First-principles data

According to r2SCAN+U, Cu$_{2}$CaO$_{3}$ (space group No. 51) has a net magnetic moment of 0.00 μB per formula unit.
At the r2SCAN level, Li$_{8}$SbS$_{6}$ (space group No. 148) shows a net moment per formula unit of 0.00 μB.
At the r2SCAN level, Sc$_{3}$Se$_{2}$S$_{2}$ (space group No. 12) shows a net magnetisation of 0.00 μB per formula unit.
According to r2SCAN, Sn$_{3}$MnS$_{4}$ (space group No. 31) has a total magnetic moment of 0.00 μB per formula unit.
At the r2SCAN level, Pd$_{15}$Fe$_{3}$Th$_{2}$ (space group No. 123) shows a total spin moment of 0.00 μB/formula unit.
According to r2SCAN, Al$_{2}$Zr$_{9}$Sc (space group No. 123) has a net magnetic moment of 0.00 μB per formula unit.
At the r2SCAN+U level, PbCo$_{15}$C$_{16}$O$_{48}$ (space group No. 148) shows a net magnetisation of 3.00 μB per formula unit.
At the r2SCAN+D4 level, As2Se3 (space group Cc) shows a net magnetisation of 0.00 μB per formula unit.
According to HSE06, SrCd3O4 (space group Cmmm) has a total magnetic moment per formula unit of 0.00 μB.
According to r2SCAN+rVV10, Al2SbAs (space group P-4m2) has a total magnetic moment per formula unit of 0.00 μB.
At the r2SCAN+U level, TiTaO3 (space group Pmn21) shows a net moment per formula unit of 0.00 μB.
According to PBEsol, CoFe$_{5}$ (space group No. 65) has a net magnetic moment of 13.48 μB/formula unit.